First-principles data

compound & space group & functional & spectral width of the indefinite-permittivity range [eV] & mean imaginary dielectric constant ε₂ due to interband transitions at wavelengths of 800 to 2500 nm \\
\hline
CaLa$_{6}$Zn$_{5}$ & Cmmm & DFT-r2SCAN & 0.00 & 45 \\
Au$_{2}$Sb & C2/m & DFT-r2SCAN & 0.00 & 61 \\
Nd$_{2}$MgNi$_{2}$ & P4/mbm & DFT-r2SCAN & 0.00 & 47 \\
Mg$_{4}$NiCu$_{3}$ & P4/mmm & DFT-r2SCAN & 0.00 & 21 \\
MgAu$_{6}$Al$_{5}$ & Cmmm & DFT-r2SCAN & 0.00 & 52 \\
YPdCu & Cmcm & DFT-r2SCAN & 0.00 & 37 \\
ScCo$_{3}$Ge$_{2}$ & P6/mmm & DFT-r2SCAN & 0.00 & 39 \\
TaAl$_{14}$ & P4$_{2}$/mnm & DFT-r2SCAN & 0.00 & 108 \\
Zr4IrCu3 & R-3m & DFT-r2SCAN & 0.00 & 48 \\
Sr$_{2}$MgRh$_{4}$Sb$_{3}$ & P-4m2 & DFT-r2SCAN & 0.00 & 30 \\
La3InAl2 & P-3m1 & DFT-r2SCAN & 0.00 & 38 \\
Ca2MgAg3Zn4 & P-4m2 & DFT-r2SCAN & 0.00 & 35 \\
Sc4MgPdZn2 & R-3m & DFT-r2SCAN & 0.00 & 27 \\
BaSrCa2Pt & P4/mmm & DFT-r2SCAN & 0.00 & 21 \\
Nb$_{5}$Mo$_{4}$Cu & P4/mmm & DFT-r2SCAN & 0.00 & 58 \\
Cu$_{15}$AuZn$_{4}$ & P4/mmm & DFT-r2SCAN & 0.00 & 14 \\
MgAg8Ga2 & C2/m & DFT-r2SCAN & 0.00 & 37 \\
Fe$_{6}$IrSi & P4/mmm & DFT-r2SCAN & 0.00 & 41 \\
Ag$_{5}$BrCl$_{5}$ & C2/m & DFT-r2SCAN & 1.35 & 3.2 \\
CaYPd$_{5}$P$_{2}$ & P4/mmm & DFT-r2SCAN & 0.03 & 37 \\
Y$_{6}$Ir$_{5}$Pd & Immm & DFT-r2SCAN & 0.00 & 45 \\
Th$_{2}$OsInPb & P2$_{1}$/m & DFT-r2SCAN & 0.00 & 46 \\
SrScPt2Al & I-4m2 & DFT-r2SCAN & 0.00 & 23 \\
Ni$_{5}$Al$_{6}$ & Immm & DFT-r2SCAN & 0.00 & 34 \\